Computed values

Formula	Space group	Theory	Remark	Magnetic moment per formula unit [μB]
CaSnTe2	P4/nmm	r2SCAN+rVV10	-	0.00
Ba₂PtCu	R3m	optB86b-vdW	-	0.00
Zn4BeO5	I-4	r2SCAN	-	0.00
Co₂Pt₇	P-31m	LDA	-	5.80
Sc₂O₂Se	P-3m1	r2SCAN+rVV10	-	0.00
CaGaP	Pnma	r2SCAN	-	0.00
MnPtNi₂	I-4m2	TASK	other calculations of this phase find no net moment	5.85
Y₈MnFe₄Sc₃O₂₄	Cc	r2SCAN	-	0.00